PaNbMoO6 (space group P-31c) / r²SCAN+U / mean electron effective mass: 3.30 electron masses